Computed values

compound & symmetry & theory & computed least direct gap [eV] \\
\hline
magnesium metaborate (MgB2O4) & I-4 & HSE06 hybrid DFT & 8.87 \\